* NaYSnTe3 in Imm2, temperature: 600, bands: hse06, carriers: holes, doping: 19: strained cells' levels (r²SCAN, without spin-orbit coupling) deformation potential constant for holes 1.8 eV
* Au3TaTe4 in P-43m, temperature: 600, bands: hse06, carriers: holes, doping: 19: strained cells' levels (r²SCAN, without spin-orbit coupling) deformation potential constant for holes 1.6 eV